Computed values

Formula & Space group & System & Method & Remark & Result \\
\hline
K$_{4}$Co(PO$_{4}$)$_{2}$ & C2/m, no. 12 & - & r2SCAN+U shifted to the HSE06 gap & - & absorption threshold for vertical transitions at α = 1 μm⁻¹ 5.02 eV; calculated energy difference ΔE (absorption onset minus band gap) 0.40 eV; absorption threshold for vertical transitions at α = 10 μm⁻¹ 6.34 eV; optical absorption coefficient for vertical transitions at a wavelength of 589 nm 0.00 per μm; ideal solar cell efficiency η (thickness L = 0.5 μm, direct absorption) 0.0 % \\
Co$_{2}$N & Pbcn, no. 60 & - & r²SCAN & - & mean Co Bader volume 9.7 Å^3; mean N Bader volume 8.0 Å^3 \\
Ti4O7 & P-1 & - & HSE & - & largest site-resolved magnetic moment 0.66 μ_B; magnetization 0.00 T; energy by which FM order is favored over the best competing order -13 meV per magnetic atom \\
TlSe-type TlInTe$_{2}$ & - & - & r2SCAN + SOC & The undoped crystal's own electrons and holes change the coefficient by 10 μV/K or more up to 10¹⁸ per cm³ at 600 K and up to 10¹⁹ at 900 K, and the second set's often at heavier doping and lower temperature too. Those values hang on the gap, and on giving electrons and holes the same relaxation time. r2SCAN usually makes a gap too narrow. HSE06 gives these bands a gap of 0.84 eV & Seebeck coefficient at zero doping and 300 K with 1/τ(E) ∝ DOS(E) -404 μV K⁻¹; Seebeck coefficient at zero doping and 600 K with 1/τ(E) ∝ DOS(E) -75 μV K⁻¹; Seebeck coefficient at zero doping and 900 K with 1/τ(E) ∝ DOS(E) -10 μV K⁻¹ \\
C54 TiGe$_{2}$ & Fddd, no. 70 & dilute Au solute & r²SCAN & it replaces Ge; with a chemical potential of 0.0 eV for the replaced atom & enthalpy of dissolution of the solute from its elemental form 0.81 eV \\
Sc2Ru4ZnGa & P4/mmm & - & r²SCAN & - & phonon-limited basal-plane resistivity at room temperature 42.73 uOhm cm; phonon-induced electrical resistivity in the c direction at room temperature 44.65 uOhm cm; total EPC strength λ 1.007; electronic mean free path ℓ at room temperature 1.890 nm \\
Mg$_{2}$MnSe$_{3}$ & Imm2, no. 44 & at 300 kelvin & r2SCAN+rVV10 & - & a-axis κ$_{ph}$ within one 100 nm crystallite 7.3 W m⁻¹ K⁻¹; lattice thermal conductivity κ$_{L}$ of an individual 100 nm crystallite along the b axis 6.0 W m⁻¹ K⁻¹; lattice contribution to the thermal conductivity along c within one grain of size 100 nm 6.2 W m⁻¹ K⁻¹ \\
Y$_{3}$Pt$_{2}$Ga$_{7}$ & Cmmm, no. 65 & - & r²SCAN & - & ρλ along the worst axis 42.3 ×10⁻¹⁶ Ω m² \\